Simulation summary

formula, space group, theory, density ρ [g/cc], cohesive energy (E_coh) [eV/atom], D(E_F) [per eV per atom]
titanium manganese nitride (Ti5Mn7N2), I-4m2, r2SCAN, 6.02, 4.54, 0.57